DFT results

[r2SCAN] NiIr₃Ge₄ (Pm): rise of the highest Raman-active line for 1% of linear compression = 12.1 cm⁻¹
[r2SCAN+rVV10] chalcopyrite MgSnAs₂ (I4̄2d): rise of the highest Raman-active line for 1% of linear compression = 13.9 cm⁻¹